Calculated properties

crystal & symmetry & method & result \\
\hline
La2FeGe4 & Amm2 & r2SCAN & C11 148 GPa; C12 35.1 GPa; C13 58.0 GPa; C22 138 GPa; C23 52.8 GPa; C33 99.3 GPa \\
intermetallic VMnNi2 & No. 123 & r2SCAN & C11 224 GPa; C12 138 GPa; C13 125 GPa; C33 311 GPa; C44 146 GPa; C66 154 GPa \\
CrPTeS3 & No. 12 & r2SCAN+rVV10 & C11 100 GPa; C12 29.1 GPa; C13 9.7 GPa; C22 64.0 GPa; C23 13.0 GPa; C33 24.4 GPa \\
barium calcium antimonide Ba2Ca3Sb4 & No. 14 & r2SCAN+rVV10 & C44 28.4 GPa; C55 25.6 GPa; C66 29.1 GPa; C15 -1.7 GPa; C25 4.8 GPa; C35 -0.1 GPa \\
thorium iron boride Th2FeB10 & No. 55 & r2SCAN & C11 448 GPa; C12 134 GPa; C13 60.9 GPa; C22 448 GPa; C23 60.7 GPa; C33 535 GPa \\
ferroaxinite (Ca2FeAl2HSi4BO16) & - & r2SCAN+U & C11 239 GPa; C12 82.4 GPa; C13 74.8 GPa; C22 215 GPa; C23 73.7 GPa; C33 200 GPa \\
intermetallic Nb5Au & No. 65 & r2SCAN & C11 260 GPa; C12 132 GPa; C13 149 GPa; C22 289 GPa; C23 148 GPa; C33 263 GPa \\
arsenopyrite-type RuSbTe & - & r2SCAN & C11 222 GPa; C12 63.0 GPa; C13 61.0 GPa; C22 269 GPa; C23 52.4 GPa; C33 227 GPa \\
silver palladium fluoride Ag3PdF6 & No. 14 & r2SCAN & C11 73.9 GPa; C12 75.6 GPa; C13 49.5 GPa; C22 98.2 GPa; C23 58.8 GPa; C33 72.1 GPa \\
HfMnAl2 & Cmcm & r2SCAN & C11 225 GPa; C12 41.1 GPa; C13 103 GPa; C22 231 GPa; C23 70.9 GPa; C33 171 GPa \\
MnTa2S6 & C2/m & r2SCAN+rVV10 & C11 39.9 GPa; C12 9.6 GPa; C13 16.4 GPa; C22 216 GPa; C23 29.2 GPa; C33 175 GPa \\
gold oxide Au3O4 & No. 14 & r2SCAN & C11 80.3 GPa; C12 74.2 GPa; C13 77.1 GPa; C22 180 GPa; C23 75.0 GPa; C33 164 GPa \\
niobium iron phosphide NbFeP & No. 62 & r2SCAN & C11 459 GPa; C12 184 GPa; C13 153 GPa; C22 423 GPa; C23 193 GPa; C33 448 GPa \\
intermetallic YHf2Pt2 & No. 139 & r2SCAN & C11 209 GPa; C12 86.3 GPa; C13 109 GPa; C33 188 GPa; C44 36.2 GPa; C66 56.7 GPa \\
Mg2FeSbO6 & R3 & r2SCAN+U and HSE06 & C15 3.7 GPa \\
barium tin sulfide BaSn3S4 & No. 6 & r2SCAN+rVV10 & C11 49.0 GPa; C12 36.6 GPa; C13 21.2 GPa; C22 75.2 GPa; C23 23.4 GPa; C33 77.8 GPa \\
La2YAg6 & P6/mmm & r2SCAN & C11 112 GPa; C12 81.8 GPa; C13 46.3 GPa; C33 55.7 GPa; C44 19.6 GPa \\
intermetallic V2Mo2Al & No. 12 & r2SCAN & C46 3.9 GPa \\
intermetallic Sr2MgAg3Sn4 & No. 115 & r2SCAN & C11 73.4 GPa; C12 31.9 GPa; C13 49.0 GPa; C33 82.0 GPa; C44 21.2 GPa; C66 25.9 GPa \\
intermetallic CaNiPd & No. 74 & r2SCAN & C44 46.5 GPa; C55 55.3 GPa; C66 35.5 GPa \\
lithium tantalum oxide Li3TaO4 & No. 31 & r2SCAN & C44 39.3 GPa; C55 45.8 GPa; C66 33.7 GPa \\
intermetallic CaMg2Ga6 & No. 71 & r2SCAN & C44 40.4 GPa; C55 23.9 GPa; C66 36.9 GPa \\
intermetallic Ba2MgIn3 & No. 8 & r2SCAN & C44 26.8 GPa; C55 15.2 GPa; C66 23.4 GPa; C15 -4.9 GPa; C25 3.2 GPa; C35 -3.4 GPa \\
C18H38Cl4CrO4Zn2 & No. 2 & r2SCAN+rVV10 & C24 -1.5 GPa; C25 -1.8 GPa; C26 2.5 GPa; C34 -3.1 GPa; C35 2.2 GPa; C36 -1.5 GPa \\